{"formula": "Mg2Pt", "sg": "Pnma", "xc": "r²SCAN", "ε″ (interband, 0.5 eV)": 56, "ε″ (interband, 0.75 eV)": 38, "ε″ (interband, 1 eV)": 28, "ε″ (interband, 1.25 eV)": 29, "ε″ (interband, 1.5 eV)": 26, "ε″ (interband, 2 eV)": 14}
{"formula": "Sr2Hf3O8", "sg": "C2/m", "case": "La on Sr's site", "xc": "r2SCAN with HSE06 band edges", "remark": "further charges may be stable", "unpaired-electron count n_unp at a net charge of +1": 0.00, "unpaired-electron count n_unp at a net charge of 0": 1}
{"formula": "SrCa₂BiN", "sg": "P4/mmm", "case": "substitutional carbon impurity at the nitrogen site, in the growth that favours it most", "xc": "r2SCAN+rVV10 with HSE06 band edges", "midgap formation energy [eV]": 1.44}
{"formula": "KCuP₂S₅", "sg": "P2₁/c", "xc": "r²SCAN", "magnitude of CQ(Cu) [MHz]": 9.91, "highest nuclear quadrupole resonance frequency of copper [MHz]": 5.23}